| Crystal | Symmetry | System | Theory | Remark | Mean electron effective mass [m_e] |
|---|---|---|---|---|---|
| MgGeS2 | R-3m | - | GGA-PBEsol | doubtful | 0.29 |
| rhombohedral arsenic(III) oxide | R3m | -3% [1-100] uniaxial strain, lateral dimensions fixed | GLLB-SC | - | 1.73 |
| trigonal Cs2NaAlBr6 | P-3m1 | - | r2SCAN+rVV10 | - | 0.53 |
| orthorhombic BaAu2SnSe4 | I222 | - | GGA-PBEsol | - | 0.43 |
| HfHTeBr | R3m | - | r2SCAN+rVV10 | - | 0.66 |
| trigonal SnSb4Se7 | P-3m1 | - | r2SCAN+rVV10 | - | 0.20 |
| delafossite copper indium oxide | R-3m | - | r²SCAN | - | 0.51 |
| rhombohedral Ba2BiOsO6 | R-3 | - | r²SCAN | - | 1.10 |
| rhombohedral K2Zr(BO3)2 | R-3m | - | r²SCAN | - | 1.20 |
| trigonal BeZn5S4Te2 | P3m1 | - | TASK | - | 0.25 |
| triclinic Ag2PbPuBr8 | P-1 | - | r2SCAN+rVV10 | - | 29.00 |
| monoclinic Mg2GeSiO6 | P2_1/c | - | GGA-PBEsol | - | 0.45 |